trigonal SmCrTeO6 (space group P-31c) was studied in r2SCAN+U, where its free energy of adsorbed OH equals 0.56 eV, its overpotential of oxygen evolution equals 0.69 V, its free energy of the step from OH to O equals 1.03 eV and its distance from 1.6 eV of the free energy of the step from OH to O equals 0.57 eV.